Simulation summary

At the r²SCAN with HSE06 band edges level, a Ti atom occupying a Ta lattice site in TaAgS₃ (#63) (in the growth that favours it most) shows a formation energy with the Fermi level at midgap of 0.71 eV.